Computed values

tetragonal Mg2VF6 in P4_2/mnm was studied in a test of r2SCAN+U's magnetic order (no splitting calculated) (remark: not an altermagnet), where its mean AM spin splitting at the HSE06 level equals 0.000 eV. FeVO4 in Cc was studied in HSE06, where its mean AM spin splitting at the HSE06 level equals 0.105 eV. Within a test of r2SCAN+rVV10's magnetic order (no splitting calculated), hexagonal TlCu(CO3)(OH) in P6_3/m (remark: not an altermagnet) is found to have a mean AM spin splitting at the HSE06 level of 0.000 eV. Within HSE06, orthorhombic CuGeO3 in Pnma is found to have a mean AM spin splitting at the HSE06 level of 0.019 eV. tetragonal GaV2O4 in I4_1/amd was studied in HSE06, where its mean AM spin splitting at the HSE06 level equals 0.153 eV.